Computed values

Task: estimate the r²SCAN result for Ca2Pd15Ag2 (space group R-3m).
Answer: bare intraband plasma frequency ħω_p 3.24 eV, lowest bare plasma energy over all polarisations 3.12 eV, lowest volume plasmon energy E$_p$ 7.67 eV, plasmonic quality factor −ε$_1$/ε$_2$ at 633 nm 0.57, solar absorptivity of the opaque material 33 % and daylight transmittance of a 10 nm film 29 %

Q: What does r²SCAN give for Ga$_3$Zn$_3$Zr$_2$ (space group Pmmm)?
A: The bare intraband plasma frequency ħω_p is 5.38 eV, the lowest bare plasma energy over all polarisations is 5.25 eV, the lowest volume plasmon energy E$_p$ is 15.04 eV, the solar absorptivity of the opaque material is 47 %, the daylight transmittance of a 10 nm film is 18 % and the hyperbolic window width is 0.00 eV.

Task: estimate the r²SCAN result for Mn$_2$ZnSe$_4$ (space group Fd$\bar{3}$m).
Answer: bare intraband plasma frequency ħω_p 2.35 eV, solar absorptivity of the opaque material 62 %, daylight transmittance of a 10 nm film 64 % and absorptive part ε$_2$ of the interband dielectric function averaged from 800 to 2500 nm 16

Q: What does r²SCAN give for Bi$_2$CuZr$_6$ (space group P$\bar{6}$2m)?
A: The bare intraband plasma frequency ħω_p is 2.76 eV, the lowest bare plasma energy over all polarisations is 1.69 eV, the lowest volume plasmon energy E$_p$ is 16.49 eV, the solar absorptivity of the opaque material is 48 %, the daylight transmittance of a 10 nm film is 24 % and the hyperbolic window width is 0.00 eV.